formula	space group	method	result
Na6FeBr2Cl6	Fm-3m	r2SCAN+U+rVV10	unit-cell volume 1432 Å³; number of atoms in the cell 60; volume per atom 23.87 Å³
Sr5Sb3O12	P-1, no. 2	GGA-PBE	unit cell volume (20 atoms) 296.2 Å³
Mn3Fe3Si2P	P-62m, no. 189	r²SCAN	unit cell volume (Z = 1) 105.9 Å³
WMoN	I-4m2, no. 119	GGA-PBEsol	unit cell volume (Z = 4) 142.3 Å³; volume per atom 11.86 Å³
Ba2CoKN	P4/mmm, no. 123	r²SCAN	cell volume V (5 atoms) 133.0 Å³
Ge8SSe4Te3	Pm	rev-vdW-DF2	unit cell volume 400.3 Å³; number of formula units Z 1; volume per atom 25.02 Å³
DyCr5Fe2Cu5	Imm2, no. 44	GGA-PBE	unit-cell volume (26 atoms) 344.0 Å³
AlIn2Ga3As6	Cm, no. 8	MACE-MPA-0+D3(BJ) (machine-learned potential)	unit cell volume (Z = 2) 594.2 Å³; volume per atom 24.76 Å³
BP	P63/mmc	r2SCAN+rVV10	cell volume V 64.57 Å³; number of atoms in the cell 4
CsAgSe	Cmcm, no. 63	r2SCAN+rVV10	unit cell volume (Z = 4) 462.1 Å³
Ti3Rh	Pm-3n, no. 223	r2SCAN+rVV10	unit cell volume 124.9 Å³; number of atoms in the cell 8; volume per atom 15.61 Å³
Y3Se2SF3	R32, no. 155	HSE	unit-cell volume (hexagonal axes) 477.6 Å³; number of formula units Z 3; volume per atom 17.69 Å³
LuIrCu	Imma, no. 74	r²SCAN	conventional cell volume (Z = 4) 196.0 Å³
ilmenite zinc tin trioxide	-	rigid-ion Morse (force field)	cell volume V (hexagonal axes) 336.6 Å³; number of formula units Z 6
CaBi3Fe3TiO12	R3	r²SCAN	volume of the unit cell (hexagonal axes, 60 atoms) 739.4 Å³
wurtz-stannite Ag2HgGeS4	Pmn2_1, no. 31	r²SCAN	unit cell volume 370.0 Å³; number of atoms in the cell 16